Computed values

La2N2S (C2/c) (at 600 K) was studied in DFT-r2SCAN, where its phonon frequency at which cumulative κ<sub>lat</sub> reaches 50% of the total equals 52 cm^-1 and its phonon frequency at which cumulative κ<sub>lat</sub> reaches 90% of the total equals 236 cm^-1.
Ca<sub>2</sub>MnTaO<sub>6</sub> (P2<sub>1</sub>/m) (T/K = 600) was studied in r²SCAN+U, where its phonon frequency at which cumulative κ<sub>lat</sub> reaches 50% of the total equals 75 cm^-1 and its phonon frequency at which cumulative κ<sub>lat</sub> reaches 90% of the total equals 361 cm^-1.
AgAlGeSe4 (I-4) (at 600 K) was studied in r²SCAN+rVV10, where its phonon frequency at which cumulative κ<sub>lat</sub> reaches 50% of the total equals 24 cm^-1 and its phonon frequency at which cumulative κ<sub>lat</sub> reaches 90% of the total equals 72 cm^-1.
RbNb2PS10 (Pc) (at 300 K) was studied in DFT-r2SCAN, where its phonon frequency at which cumulative κ<sub>lat</sub> reaches 50% of the total equals 66 cm^-1 and its phonon frequency at which cumulative κ<sub>lat</sub> reaches 90% of the total equals 240 cm^-1.
Ba<sub>2</sub>CoSbO<sub>6</sub> (I4/mmm) (T/K = 600) was studied in r²SCAN+U, where its phonon frequency at which cumulative κ<sub>lat</sub> reaches 50% of the total equals 73 cm^-1 and its phonon frequency at which cumulative κ<sub>lat</sub> reaches 90% of the total equals 292 cm^-1.
Within r²SCAN+rVV10, Ba<sub>2</sub>Ag<sub>2</sub>ThSe<sub>5</sub> (C2/m) (T/K = 300) is found to have a phonon frequency at which cumulative κ<sub>lat</sub> reaches 50% of the total of 26 cm^-1 and a phonon frequency at which cumulative κ<sub>lat</sub> reaches 90% of the total of 75 cm^-1.
Within DFT-r2SCAN, Y<sub>3</sub>AgSiS<sub>7</sub> (P6<sub>3</sub>) (T/K = 600) is found to have a phonon frequency at which cumulative κ<sub>lat</sub> reaches 50% of the total of 49 cm^-1 and a phonon frequency at which cumulative κ<sub>lat</sub> reaches 90% of the total of 111 cm^-1.
ordered CdSiAs<sub>0.5</sub>P<sub>1.5</sub> (C2) (T/K = 300) was studied in DFT-r2SCAN, where its phonon frequency at which cumulative κ<sub>lat</sub> reaches 50% of the total equals 33 cm^-1 and its phonon frequency at which cumulative κ<sub>lat</sub> reaches 90% of the total equals 78 cm^-1.
Within DFT-r2SCAN, SrRh<sub>2</sub>(SeO<sub>3</sub>)<sub>4</sub> (P2/m) (T/K = 300) is found to have a phonon frequency at which cumulative κ<sub>lat</sub> reaches 50% of the total of 58 cm^-1 and a phonon frequency at which cumulative κ<sub>lat</sub> reaches 90% of the total of 206 cm^-1.
Within DFT-r2SCAN, ZnAlPS (R3m) (T/K = 600) is found to have a phonon frequency at which cumulative κ<sub>lat</sub> reaches 50% of the total of 56 cm^-1 and a phonon frequency at which cumulative κ<sub>lat</sub> reaches 90% of the total of 170 cm^-1.
CuRuTeO6 (C2/c) (at 600 K) was studied in DFT-r2SCAN, where its phonon frequency at which cumulative κ<sub>lat</sub> reaches 50% of the total equals 67 cm^-1 and its phonon frequency at which cumulative κ<sub>lat</sub> reaches 90% of the total equals 240 cm^-1.
Within DFT-r2SCAN, CuScSnS4 (Imma) (at 600 K) is found to have a phonon frequency at which cumulative κ<sub>lat</sub> reaches 50% of the total of 39 cm^-1 and a phonon frequency at which cumulative κ<sub>lat</sub> reaches 90% of the total of 108 cm^-1.
HfFeIrGa (F-43m) (T/K = 600) was studied in DFT-r2SCAN, where its phonon frequency at which cumulative κ<sub>lat</sub> reaches 50% of the total equals 78 cm^-1 and its phonon frequency at which cumulative κ<sub>lat</sub> reaches 90% of the total equals 167 cm^-1.
Within r²SCAN+U, Cu<sub>2</sub>GaCrO<sub>4</sub> (P-3m1) (T/K = 300) is found to have a phonon frequency at which cumulative κ<sub>lat</sub> reaches 50% of the total of 69 cm^-1 and a phonon frequency at which cumulative κ<sub>lat</sub> reaches 90% of the total of 217 cm^-1.
Within DFT-r2SCAN, PbCl2-type ThS<sub>2</sub> (Pnma) (T/K = 300) is found to have a phonon frequency at which cumulative κ<sub>lat</sub> reaches 50% of the total of 42 cm^-1 and a phonon frequency at which cumulative κ<sub>lat</sub> reaches 90% of the total of 170 cm^-1.
Within r²SCAN+U, FeV(PO<sub>4</sub>)<sub>2</sub>F<sub>2</sub> (P-1) (T/K = 300) is found to have a phonon frequency at which cumulative κ<sub>lat</sub> reaches 50% of the total of 76 cm^-1 and a phonon frequency at which cumulative κ<sub>lat</sub> reaches 90% of the total of 283 cm^-1.
Within DFT-r2SCAN, scheelite-type ScVO<sub>4</sub> (I4<sub>1</sub>/a) (T/K = 600) is found to have a phonon frequency at which cumulative κ<sub>lat</sub> reaches 50% of the total of 122 cm^-1 and a phonon frequency at which cumulative κ<sub>lat</sub> reaches 90% of the total of 405 cm^-1.
Within DFT-r2SCAN, CuPtGaO<sub>4</sub> (Imma) (T/K = 600) is found to have a phonon frequency at which cumulative κ<sub>lat</sub> reaches 50% of the total of 53 cm^-1 and a phonon frequency at which cumulative κ<sub>lat</sub> reaches 90% of the total of 224 cm^-1.
CdSc2Se4 (Fd-3m) (at 600 K) was studied in r²SCAN+rVV10, where its phonon frequency at which cumulative κ<sub>lat</sub> reaches 50% of the total equals 31 cm^-1 and its phonon frequency at which cumulative κ<sub>lat</sub> reaches 90% of the total equals 106 cm^-1.
double perovskite Ba<sub>2</sub>HoRuO<sub>6</sub> (T/K = 300) was studied in DFT-r2SCAN, where its phonon frequency at which cumulative κ<sub>lat</sub> reaches 50% of the total equals 82 cm^-1 and its phonon frequency at which cumulative κ<sub>lat</sub> reaches 90% of the total equals 182 cm^-1.
Within DFT-r2SCAN, Sr4CaF10 (I4/m) (at 300 K) is found to have a phonon frequency at which cumulative κ<sub>lat</sub> reaches 50% of the total of 62 cm^-1 and a phonon frequency at which cumulative κ<sub>lat</sub> reaches 90% of the total of 205 cm^-1.
Within DFT-r2SCAN, BaLaSi<sub>4</sub>N<sub>7</sub> (P6<sub>3</sub>mc) (T/K = 600) is found to have a phonon frequency at which cumulative κ<sub>lat</sub> reaches 50% of the total of 63 cm^-1 and a phonon frequency at which cumulative κ<sub>lat</sub> reaches 90% of the total of 461 cm^-1.
Bi<sub>2</sub>Ge<sub>2</sub>Te<sub>5</sub> (R3m) (T/K = 600) was studied in r²SCAN+rVV10, where its phonon frequency at which cumulative κ<sub>lat</sub> reaches 50% of the total equals 33 cm^-1 and its phonon frequency at which cumulative κ<sub>lat</sub> reaches 90% of the total equals 78 cm^-1.
SrZrSi<sub>3</sub>O<sub>9</sub> (P-6c2) (T/K = 600) was studied in DFT-r2SCAN, where its phonon frequency at which cumulative κ<sub>lat</sub> reaches 50% of the total equals 57 cm^-1 and its phonon frequency at which cumulative κ<sub>lat</sub> reaches 90% of the total equals 390 cm^-1.
MgMnTeO<sub>6</sub> (P-31c) (T/K = 300) was studied in r²SCAN+U, where its phonon frequency at which cumulative κ<sub>lat</sub> reaches 50% of the total equals 94 cm^-1 and its phonon frequency at which cumulative κ<sub>lat</sub> reaches 90% of the total equals 187 cm^-1.
Within r²SCAN+U, MgV4O10 (Amm2) (at 300 K) is found to have a phonon frequency at which cumulative κ<sub>lat</sub> reaches 50% of the total of 65 cm^-1 and a phonon frequency at which cumulative κ<sub>lat</sub> reaches 90% of the total of 434 cm^-1.
Within DFT-r2SCAN, CuIn5S8 (F-43m) (at 300 K) is found to have a phonon frequency at which cumulative κ<sub>lat</sub> reaches 50% of the total of 36 cm^-1 and a phonon frequency at which cumulative κ<sub>lat</sub> reaches 90% of the total of 95 cm^-1.
Within r²SCAN+U, huntite-type neodymium ferroborate (absolute temperature 600 K) is found to have a phonon frequency at which cumulative κ<sub>lat</sub> reaches 50% of the total of 102 cm^-1 and a phonon frequency at which cumulative κ<sub>lat</sub> reaches 90% of the total of 289 cm^-1.
Within r²SCAN+U, MnRuO<sub>4</sub> (I4<sub>1</sub>md) (T/K = 600) is found to have a phonon frequency at which cumulative κ<sub>lat</sub> reaches 50% of the total of 107 cm^-1 and a phonon frequency at which cumulative κ<sub>lat</sub> reaches 90% of the total of 238 cm^-1.
FeNbTe<sub>3</sub> (P2<sub>1</sub>/m) (T/K = 600) was studied in r²SCAN+rVV10, where its phonon frequency at which cumulative κ<sub>lat</sub> reaches 50% of the total equals 38 cm^-1 and its phonon frequency at which cumulative κ<sub>lat</sub> reaches 90% of the total equals 78 cm^-1.
trigonal Mo2FeCsO8 (P-3) (absolute temperature 300 K) was studied in r²SCAN+U, where its phonon frequency at which cumulative κ<sub>lat</sub> reaches 90% of the total equals 318 cm^-1.
Within DFT-r2SCAN, ordered Ga<sub>0.5</sub>Al<sub>1.5</sub>O<sub>3</sub> (P-1) (T/K = 300) is found to have a phonon frequency at which cumulative κ<sub>lat</sub> reaches 50% of the total of 94 cm^-1 and a phonon frequency at which cumulative κ<sub>lat</sub> reaches 90% of the total of 286 cm^-1.